We ran GGA-PBEsol on L10 FePt (P4/mmm, tetragonal) (external pressure of 2 GPa) and found that its change in volume is -0.832 %.
We ran r2SCAN+rVV10 and r2SCAN on Sr$_3$Sb$_2$Te$_2$S$_4$ (R$\bar{3}$m, rhombohedral) and found that its mean longitudinal polar phonon is 21 meV.
When ordered K$_{0.4}$Li$_{0.6}$I (C2/m, monoclinic) is calculated with LDA, the electron effective mass is 0.29 m_e.
When BaRh$_3$GeB (Cmcm, orthorhombic) is calculated with r²SCAN, the permittivity at 633 nm (ε1) is 2.8 and the permittivity at 633 nm (ε2) is 18.
We ran r²SCAN on LaZrNi2P2 (P-3m1) and found that its electrons per atom (filled shells, Ni 3d) is 8.9, its band centre from the Fermi level (filled shells, Ni 3d) is -2.28 eV, its electrons per atom (filled shells, P 3p) is 3.9 and its band centre from the Fermi level (filled shells, P 3p) is -4.11 eV.
When the (331) surface of MgNi2Sn (Fm-3m) (no spin) is calculated with r²SCAN, the surface energy is 1.27 J/m2.
When antisite silver on the lanthanum sublattice (Ag$_{\mathrm{La}}$) in La$_3$AgO$_6$ (P2/m, monoclinic) (Wyckoff position 2n (0.39, 0.5, 0.23), in equilibrium with the host's decomposition products) is calculated with r2SCAN with HSE06 band edges (remark: further charges may be stable), the formation energy with Fermi level at valence band top (charge 0) is 1.16 eV, the formation energy with Fermi level at valence band top (charge -1) is 3.23 eV and the formation energy with Fermi level at valence band top (charge -2) is 5.74 eV.
We ran r2SCAN+rVV10 with HSE06 band edges on hydrogen at an interstitial site (H$_{\mathrm{i}}$) in KAuSe (Cmcm, orthorhombic) and found that its transition level above valence band (0/-1) is 1.38 eV and its transition level below conduction band (0/-1) is 1.36 eV.
When t-Na$_3$SbS$_4$ is calculated with vdW-DF2 (remark: without LO-TO splitting), the highest zone-center phonon is 345 cm-1.
When AuV$_2$S$_4$ (Imm2, orthorhombic) is calculated with r²SCAN, the bulk over shear modulus is 1.99, the longitudinal sound speed is 4.34 km/s, the transverse sound speed is 2.38 km/s, the mean sound speed is 2.66 km/s, the Debye temperature is 294 K and the minimum lattice thermal conductivity is 0.70 W/(m K).
We ran r²SCAN on Sc3Pd2In3 (P-62m) and found that its colour CIELAB (L*) is 79, its colour CIELAB (a*) is 0.00, its colour CIELAB (b*) is 8 and its colour CIELAB (C*) is 8.
When ordered AgGaTe$_{0.5}$Se$_{1.5}$ (C2, monoclinic) is calculated with HSE, the density is 5.636 g/cm³, the mean distance to the nearest neighbour is 2.513 Å, the lattice constant a is 12.77 Å, the lattice constant b is 6.067 Å, the lattice constant c is 6.179 Å and the β of the conventional cell is 117.6 °.
We ran HSE on Ba$_4$Pd$_2$ZrO$_8$ (Immm, orthorhombic) and found that its calculated least direct gap is 2.22 eV, its calculated band gap with spin-orbit coupling is 1.75 eV, its density is 6.65 g/cm³ and its energy above competing phases is 29 meV/atom.
When ordered Sr$_{0.5}$Ca$_{0.5}$IrSi (P4mm, tetragonal) is calculated with GGA-PBEsol, the density of states within about 0.2 eV of the Fermi level is 0.543 states/eV per atom, the shear modulus (Hill average) is 44.05 GPa, the Young's modulus (Hill average) is 103.7 GPa, the elastic constant C11 is 193.7 GPa, the elastic constant C12 is 67.53 GPa and the elastic constant C13 is 32.44 GPa.
When Pr$_3$Ni$_2$Ga$_2$ (Pbcm, orthorhombic) is calculated with r²SCAN, the plasma frequency is 1.66 eV, the rms Fermi velocity is 1.97 ×10⁵ m/s, the resistivity times mean free path is 38.2 ×10⁻¹⁶ Ω m², the lowest plasma frequency is 1.28 eV, the highest plasma frequency is 1.83 eV and the resistivity times mean free path along best axis is 32.5 ×10⁻¹⁶ Ω m².
When the LaAlO$_3$(10$\bar{1}$4) (rhombohedral perovskite type)/Sn(100) interface is calculated with r2SCAN+rVV10 with HSE06 band edges, the electron barrier is 1.48 eV.
When BaPdAs (I4$_1$md, tetragonal) is calculated with r2SCAN+rVV10, the calculated band gap is 0.00 eV.
When Pt3Si on Ge(001) is calculated with r2SCAN with HSE06 band edges, the electron barrier is 0.62 eV and the hole barrier is 0.03 eV.
When YVO4 (tetragonal, I41/amd) is measured, the refractive index is 2.1 (single crystal, average index) and the size of the birefringence is 0.23 (single crystal, at 589 nm). We ran r2SCAN shifted to the HSE06 gap on scheelite-type YVO$_4$ and found that its refractive index at long wavelengths is 2.16, its electronic permittivity is 4.65, its refractive index at 589 nm is 2.22, its birefringence at long wavelengths is 0.113, its birefringence at 589 nm is 0.126 and its Abbe number is 25.
When ScMg$_4$Pd$_5$ (P4/mmm, tetragonal) is calculated with r²SCAN, the states at the Fermi level per eV per atom of its element (Sc 3d) is 0.55 and the states at the Fermi level per eV per atom of its element (Pd 4d) is 0.19.
We ran r²SCAN on Pd$_2$AuSn$_2$ (P$\bar{3}$m1, trigonal) and found that its field gradient Vzz (Pd) is 1.60 ×10²¹ V/m², its field gradient's asymmetry (Pd) is 0.00, its quadrupole coupling size (Pd) is 25.5 MHz, its highest NQR line (Pd) is 7.65 MHz, its field gradient Vzz (Sn) is -10.5 ×10²¹ V/m² and its field gradient's asymmetry (Sn) is 0.00.
We ran HSE on the F 1s level in CuRhF$_6$ (R$\bar{3}$, rhombohedral) and found that its binding energy from the valence band top is 679.99 eV.
We ran PET-OMat-S (machine-learned potential) on ordered V$_2$In$_{0.5}$Al$_{0.5}$C (P$\bar{6}$m2, hexagonal) and found that its lowest optical phonon at the zone centre (negative if imaginary) is 88.16 cm⁻¹.
We ran r2SCAN+rVV10 on ordered MnSe$_{1.5}$S$_{0.5}$ (P$\bar{3}$m1, trigonal) (remark: metallic, and in good metals electrons carry most of the heat) and found that its bulk over shear modulus is 1.77, its longitudinal sound speed is 3.50 km/s, its transverse sound speed is 1.99 km/s, its mean sound speed is 2.21 km/s, its Debye temperature is 242 K and its minimum lattice thermal conductivity is 0.56 W/(m K).